Computed values

r2SCAN+rVV10 predicts that YKCs2F6 (space group Fm-3m, #225) has a unit cell volume (40 atoms) of 820.0 Å³ and a volume per atom of 20.50 Å³.

r²SCAN gives V-phase AlSc2Si2 a unit cell volume (Z = 2) of 173.3 Å³.

CHGNet 0.3.0 (machine-learned potential) predicts that IrAg7 (space group Fm-3m) has a unit cell volume (Z = 4) of 555.3 Å³.

r²SCAN predicts that Zn4C (space group Pm-3m, #221) has a conventional cell volume of 70.78 Å³ and a number of atoms in the cell of 5.

PET-OMat-S (machine-learned potential) gives Ni2Co3Si5 (space group P4/mmm, #123) a volume of the conventional unit cell of 109.3 Å³ and a number of formula units Z of 1.

r2SCAN+rVV10 predicts that α-La has a unit cell volume (4 atoms) of 144.1 Å³.

r²SCAN gives ST12 Ge a unit cell volume (12 atoms) of 250.8 Å³.

GGA-PBE gives GaIn3Se4 (space group I-42m, #121) a volume of the conventional unit cell (16 atoms) of 445.9 Å³.

rigid-ion Morse (force field) gives SnSiGeO6 (space group P1) a volume of the unit cell (9 atoms) of 146.0 Å³.

r²SCAN gives Ag2Co2US6 (space group C2/m) a cell volume V (Z = 2) of 400.0 Å³.

MACE-MPA-0+D3(BJ) (machine-learned potential) gives AsSI (space group P21/m, #11) a cell volume V (6 atoms) of 170.6 Å³.

r²SCAN gives Zr3TiO6Te2 (space group Pm) a volume of the unit cell (12 atoms) of 202.3 Å³.

SevenNet-l3i5 (machine-learned potential) gives FeNi (space group C2/m, #12) a unit cell volume (Z = 4) of 91.70 Å³.

r²SCAN gives CuZrF6 (space group R-3) a volume of the unit cell (hexagonal axes, Z = 3) of 335.9 Å³.

PET-MAD-S 1.6 (machine-learned potential) predicts that AlScY2N4 (space group R3m, #160) has a volume of the unit cell (hexagonal axes, 24 atoms) of 293.1 Å³.

r2SCAN+D3(BJ) predicts that SnAl2ZnN4 (space group Cm, #8) has a unit-cell volume (32 atoms) of 375.6 Å³ and a volume per atom of 11.74 Å³.

HSE gives Cd3MgSe4 (space group P-43m, #215) a unit-cell volume (8 atoms) of 226.3 Å³.

DFT-LDA gives InSc2SbTe6 (space group Cm, #8) a cell volume V (20 atoms) of 593.5 Å³.

r²SCAN gives Ni8Fe2Nb (space group C2/m, #12) a volume of the unit cell of 250.1 Å³ and a number of formula units Z of 2.

r²SCAN predicts that Na25ZrNb7O32 (space group P1) has a volume of the conventional unit cell of 792.4 Å³ and a number of atoms in the cell of 65.

r²SCAN gives MnLaLiTe3 (space group Cmcm, #63) a conventional cell volume of 655.2 Å³ and a number of atoms in the cell of 24.

SevenNet-l3i5 (machine-learned potential) predicts that GaAl5P5As (space group Pmm2, #25) has a cell volume V of 254.3 Å³ and a number of formula units Z of 1.

GGA-PBEsol gives AcLi3Sb2 (space group P-3m1, #164) a volume of the unit cell (6 atoms) of 142.3 Å³.

HSE predicts that SrHfB2O6 (space group R-3, #148) has a unit cell volume (hexagonal axes) of 366.0 Å³ and a number of formula units Z of 3.